First-principles data

HSE06 run on Sc2In4O9 in No. 165, Zr substituting for Sc finished: donor level (+1/0) above Ev = 3.99 eV, donor ionization energy (+1/0) = 0.02 eV
r²SCAN run on amorphous Hf18.18La18.18O63.64, O self-interstitial, averaged over sites (remark: the same calculation in HSE06 failed its lab check; a learned potential made the glass) finished: donor level (+1/0) above Ev = 0.03 eV, acceptor ionization energy (0/-1) = 1.20 eV, double acceptor level (-1/-2) above Ev = 0.61 eV, transition level (0/-2) above Ev = 0.91 eV
HSE06 run on wurtzite beryllia in No. 186, oxygen–beryllium divacancy finished: double acceptor level (-1/-2) above Ev = 5.87 eV, double acceptor level (-1/-2) below Ec = 3.71 eV
r²SCAN run on amorphous InGaZnO4, Ta on Ga's site, mean over sites (remark: the same calculation in HSE06 failed its lab check; a learned potential made the glass) finished: transition level (+2/0) above Ev = 2.24 eV